r2SCAN meta-GGA predicts that Th2N2Se (P-3m1) (at 600 K) has a frequency at 50% cumulative lattice thermal conductivity for 100 nm grains of 81 cm^-1 and a frequency at 90% cumulative lattice thermal conductivity for 100 nm grains of 150 cm^-1. r2SCAN+U predicts that PtFeSbO6 (P-31c, trigonal) (at 600 K) has a frequency at 50% cumulative lattice thermal conductivity for 100 nm grains of 100 cm^-1 and a frequency at 90% cumulative lattice thermal conductivity for 100 nm grains of 301 cm^-1. r2SCAN+rVV10 gives cupric sulfate (CuSO4) (P21/m, monoclinic) (at 300 K) a frequency at 50% cumulative lattice thermal conductivity for 100 nm grains of 55 cm^-1 and a frequency at 90% cumulative lattice thermal conductivity for 100 nm grains of 200 cm^-1. r2SCAN meta-GGA predicts that CrRbSe2 (R3m, rhombohedral) (at 300 K) has a frequency at 50% cumulative lattice thermal conductivity for 100 nm grains of 77 cm^-1 and a frequency at 90% cumulative lattice thermal conductivity for 100 nm grains of 136 cm^-1.